Simulation summary

| formula | space group | method | remark | result | experiment |
|---|---|---|---|---|---|
| Li<sub>2</sub>CdGeO<sub>4</sub> | #31 | DFT (r2SCAN) | - | phonon free energy at 50 K 71 meV atom⁻¹; phonon free energy at 100 K 70 meV atom⁻¹; phonon free energy at 200 K 61 meV atom⁻¹; phonon free energy at 298 K 46 meV atom⁻¹; phonon free energy at 600 K -37 meV atom⁻¹; phonon free energy at 1000 K -200 meV atom⁻¹ | - |
| LuCo<sub>3</sub> | #166 | DFT (r2SCAN) | - | E<sub>coh</sub> per atom 4.79 eV per atom; density 10.42 g/cc | - |
| Ga<sub>4</sub>Al<sub>2</sub>P<sub>3</sub>As<sub>3</sub> | #115 | DFT (r2SCAN) | - | computed min. direct gap 1.737 eV | - |
| Ir<sub>3</sub>BSb | #2 | r2SCAN+rVV10 | - | density 15.16 g/cc; energy above the convex hull of competing phases 101 meV atom⁻¹; E<sub>coh</sub> per atom 6.52 eV per atom; density of states at the Fermi energy 0.43 per eV per atom | - |
| La<sub>2</sub>CuPdO<sub>6</sub> | #14 | PBEsol+U | - | max. polar LO freq. 624 1/cm | - |
| YCoGa<sub>6</sub> | #123 | DFT (r2SCAN) | - | CIELAB lightness L* 81; CIELAB red-green coordinate a* 0.00; colour coordinate b* 2; C* value in CIELAB color space 2 | - |
| InP(110) [F-43m]/Ge(110) [Fd-3m] stack | - | r2SCAN+rVV10 with HSE06 band edges | - | valence band offset (InP relative to Ge) -0.92 eV; conduction band offset (InP relative to Ge) -0.20 eV | the interface of Ge with InP: valence band offset = 0.64 eV (in size, (110) face, amorphous Ge overlayer, photoemission), conduction band offset = 0.04 eV (Ge's edge is the higher, (110) face, amorphous Ge on InP(110), photoemission) |
| Sr<sub>3</sub>Fe<sub>2</sub>RhO<sub>9</sub> | #164 | r2SCAN+U | - | net spin moment 0.0 Bohr magnetons per atom | - |
| NbNiAs | #62 | DFT (r2SCAN) | metallic, and in good metals electrons carry most of the heat | electronic heat conductivity λ<sub>e</sub> at room temperature by the Wiedemann–Franz–Lorenz law 23 W/m-K; B/G 2.55; longitudinal speed of sound 5.88 km s⁻¹; S-wave velocity V<sub>S</sub> 2.98 km s⁻¹; average acoustic velocity 3.34 km s⁻¹; Debye temperature (Θ<sub>D</sub>) 412 K; κ<sub>min</sub> 1.1 W/m-K | - |
| Hf<sub>6</sub>PtSb<sub>2</sub> | #189 | DFT (r2SCAN) | - | elastic modulus c<sub>11</sub> 233 GPa; elastic modulus c<sub>12</sub> 102 GPa; elastic modulus c<sub>13</sub> 93.2 GPa; elastic modulus c<sub>33</sub> 198 GPa; elastic modulus c<sub>44</sub> 87.9 GPa | - |
| IrSn<sub>2</sub> | #140 | rSCAN | doubtful: it includes the strain energy of another functional's geometry | ΔH<sub>f</sub> -0.2 eV per atom | - |
| Sr<sub>3</sub>Al<sub>3</sub>Ge<sub>2</sub>SbO<sub>14</sub> | #150 | DFT (r2SCAN) | - | m* of holes parallel to the (001) plane 11 m0; m<sub>h</sub>* along c 2.9 m0 | - |